Calculated properties

- Cd2Zn2S2SeTe in No. 6: Stillinger-Weber (force field) V/N 25.1 Å^3/atom
- PtSr2 in No. 62: DFT-r2SCAN solar absorptance of a flat surface 45 %, plasmonic FOM (−Re ε/Im ε) at 633 nm 0.68, R at 633 nm 61 %, light transmittance τv of a layer of thickness 10 nm under daylight illumination 49 %
- GaRh3La2 in No. 166: DFT-r2SCAN E_f -0.86 eV atom⁻¹
- AuLuO2 in No. 166, gap: G0W0: the Bethe-Salpeter equation (on r²SCAN's bands) E(first bright exciton) − E(S1) 0.000 meV